Formula	Space group	Case	Method	Result
FeCo₂Cl₆	Ibam, No. 72	-	r2SCAN+U+rVV10	E_form -1.02 eV/atom
BiYTe₃	R3m, No. 160	at a temperature of 600 K	r2SCAN+rVV10	frequency at 50% cumulative lattice thermal conductivity 29 cm^-1; frequency at 90% cumulative lattice thermal conductivity 68 cm^-1
TeSe₂	Cmmm, No. 65	-	r2SCAN+rVV10	absorption cross section per particle volume (C_abs/V) for a small sphere immersed in water, 400 to 700 nm 17 μm²/μm³; absorption cross section per particle volume (C_abs/V) for a small sphere immersed in water, 700 to 1350 nm 2.1 μm²/μm³
Ce₄CS₃	P2/c, No. 13	-	r²SCAN	DOS(EF) 0.59 per eV per atom
Re₂Mg₅H₁₂	R3̄m, No. 166	-	r²SCAN	bulk modulus K 67 GPa
Co₂PtSc	P4/mmm, No. 123	-	r²SCAN	C12 184.4 GPa; C13 96.60 GPa; C33 210.6 GPa; C44 89.91 GPa; largest atomic spin magnetic moment 1.669 μB; isotropic Poisson ratio (VRH) 0.309
Sn₅Ag₃Sr₂	Ibam, No. 72	-	r²SCAN	Fermi-level density of states g(EF) in the presence of SOC 0.22 per eV per atom
CaAgInF6	P42nm	electrons	HSE06+SOC	peak relaxation-time-normalized power factor at 300 K 3.1 ×10¹⁰ W/(m K² s); peak relaxation-time-normalized power factor at 600 K 8.9 ×10¹⁰ W/(m K² s); peak relaxation-time-normalized power factor at 900 K 17 ×10¹⁰ W/(m K² s)
Sn₄Au₃CuLa₂	P4̄m2, No. 115	-	r²SCAN	a-axis lattice constant 4.593 angstrom; lattice parameter c 11.31 angstrom; ρ 9.795 g/cm³; average nearest-neighbor distance 2.852 angstrom; minimum distance from Sn to its nearest neighbors 2.650 angstrom; longest Sn–neighbour distance in the first coordination sphere 2.803 angstrom
AlZn₃Ni₂La₂	Cm, No. 8	-	r²SCAN	Bader volume averaged over La sites 22.3 Å³; Bader volume averaged over Ni sites 18.1 Å³; Bader volume averaged over Zn sites 17.9 Å³; Bader volume averaged over Al sites 14.3 Å³
Nb₂Ti₂Bi₂SrO₁₂	P4̄m2, No. 115	-	r²SCAN	minimum plasma energy over polarizations 3.51 eV; intermediate-to-maximum principal plasma frequency ratio 1; flat-surface absorptance averaged over the solar spectrum 63 %; daylight transmittance at a film thickness of 10 nm 90 %; plasmonic figure of merit −ε′/ε″ at 633 nm 0.00; power reflection coefficient at 633 nm 6 %
Zn2ScSbO6	R3	(11-20) surface, ending in O over O and O, from the bulk band edges	r²SCAN	surface ionization potential (IP) 7.49 eV
Cu₃RhY₂	Fmmm, No. 69	-	r²SCAN	yttrium 4d occupation number per atom 2.1; centre of gravity of the occupied Y 4d states with respect to the Fermi energy -2.53 eV; rhodium 4d occupation number per atom 8.6; centre of gravity of the occupied Rh 4d states with respect to the Fermi energy -2.28 eV; copper 3d occupation number per atom 9.7; centre of gravity of the occupied Cu 3d states with respect to the Fermi energy -3.25 eV
Ni₃Y₂Ge	R3̄m, No. 166	-	r²SCAN	imaginary dielectric function ε2 (interband only) at 0.5 eV 73; imaginary dielectric function ε2 (interband only) at 0.75 eV 64; imaginary dielectric function ε2 (interband only) at 1 eV 29; imaginary dielectric function ε2 (interband only) at 1.25 eV 27; imaginary dielectric function ε2 (interband only) at 1.5 eV 23; imaginary dielectric function ε2 (interband only) at 2 eV 13
Al₂InPd₃	P4/mmm, No. 123	-	r²SCAN	mean net atomic charge of Pd from Bader analysis -1.41 e; mean net atomic charge of In from Bader analysis 0.51 e; mean net atomic charge of Al from Bader analysis 1.87 e
ZnAuPdTi	F4̄3m, No. 216	-	r²SCAN	Pd–Zn nearest-neighbor distance 2.72 angstrom; Ti–Au nearest-neighbor distance 2.72 angstrom; Ti–Pd nearest-neighbor distance 2.72 angstrom